* triclinic CaGe₂O₅: PBE volume of the conventional unit cell 191.1 Å³, number of atoms in the cell 16
* Ti₂InN MAX phase: r2SCAN cell volume (8 atoms) 114.4 Å³
* Pb [Fm-3m]: PET-OMAD-S (machine-learned potential) unit cell volume (4 atoms) 120.2 Å³, volume per atom 30.06 Å³
* orthorhombic potassium metagermanate [Cmc2₁]: HSE06 cell volume 438.2 Å³, number of atoms in the cell 24
* triclinic Ba₈Ti₄O₁₅(O₂) [P1]: r2SCAN unit cell volume 501.7 Å³, number of atoms in the cell 29
* tetragonal TaReC [P4/nmm]: r2SCAN cell volume V 74.16 Å³, number of atoms in the cell 6
* Zr2SbO2 [I4/mmm]: r2SCAN cell volume (Z = 2) 158.0 Å³, volume per atom 15.80 Å³
* tetragonal Sr₂PtPd₃Ga₄ [P-4m2]: PBEsol cell volume V (10 atoms) 195.7 Å³, volume per atom 19.57 Å³
* orthorhombic Zr₃CoC [Cmcm]: r2SCAN volume of the conventional unit cell 334.8 Å³, number of formula units Z 4
* orthorhombic barium aluminate [Pnma]: r2SCAN cell volume (Z = 4) 337.1 Å³
* Ge3Te4 [R-3m]: r2SCAN+rVV10 cell volume V (hexagonal axes) 572.2 Å³, number of atoms in the cell 21
* rhombohedral NaAlSSe [R3m]: PET-MAD-S 1.6 (machine-learned potential) conventional cell volume (hexagonal axes) 306.9 Å³, number of atoms in the cell 12